According to PBEsol+DMFT, Sr3NiN3 (Cmcm) has a γ of 16.604 mJ/(mol K²).
According to r2SCAN+rVV10, tetragonal Ba2Zr6BCl17 (I4/m) has a phonon entropy at 50 K of 107 J/(mol K), a phonon entropy at 100 K of 299 J/(mol K), a phonon entropy at 200 K of 621 J/(mol K), a phonon entropy at 298 K of 850 J/(mol K), a phonon entropy at 600 K of 1279 J/(mol K) and a phonon entropy at 1000 K of 1607 J/(mol K).
According to r²SCAN, orthorhombic La2MnFeSi4 (Amm2) has a ΔE_hull of 15 meV per atom, an E_coh of 4.91 eV atom⁻¹, a DOS(E_F) of 0.42 per eV per atom, a bare electronic specific heat coefficient γ of 7.92 mJ/(mol K²) and a crystal density of 5.45 g/cm3.
At the PBEsol+DMFT level, trigonal PdPtSb2 (P-3m1) shows a γ of 4.496 mJ/(mol K²).
At the r²SCAN level, UIr2Ge2 (P4/nmm) shows a ΔE_hull of 0.0 meV per atom, an E_coh of 6.14 eV atom⁻¹, a DOS(E_F) of 0.65 per eV per atom, a bare electronic specific heat coefficient γ of 7.65 mJ/(mol K²), a crystal density of 14.21 g/cm3 and an energy of formation including the spin-orbit interaction of -0.639 eV atom⁻¹.
According to PBEsol+DMFT, B19 TiPt (Pmma) has a γ of 5.752 mJ/(mol K²).
At the PBEsol+DMFT level, tetragonal CuTi2P3 (P-4m2) shows a γ of 8.418 mJ/(mol K²).
According to r²SCAN, orthorhombic ScAlB4 (Cmmm) has a ΔE_hull of 5 meV per atom, an E_coh of 5.93 eV atom⁻¹, a DOS(E_F) of 0.14 per eV per atom, a bare electronic specific heat coefficient γ of 1.98 mJ/(mol K²) and a crystal density of 3.41 g/cm3.